{"formula": "BaTl4SnPo4", "sg": "No. 166", "xc": "r2SCAN+rVV10", "net moment per formula unit [μB]": 0.00}
{"formula": "WCr2PtC", "sg": "P4/mmm", "xc": "GGA-PBEsol", "net moment per formula unit [μB]": 0.00}
{"formula": "Hf10In3Sb3", "sg": "P-62m", "xc": "r²SCAN", "net moment per formula unit [μB]": 0.00}
{"formula": "SrMgPF", "sg": "Pnma", "xc": "r²SCAN", "net moment per formula unit [μB]": 0.00}